formula  system  functional  remark  standard deviation over sites of the vertical level above valence band (charge +2 to +1) [eV]  standard deviation over sites of the vertical level above valence band (charge +1 to +2) [eV]  standard deviation over sites of the vertical level above valence band (charge +1 to 0) [eV]  standard deviation over sites of the vertical level above valence band (charge 0 to +1) [eV]
a-SiO (atomic ratio Si:O = 33.3:66.7)  Co in an interstitial position  DFT-HSE06  this method missed its lab check; a learned potential made the glass; HSE06 spreads holes too much in silica  0.32  0.19  0.12  0.62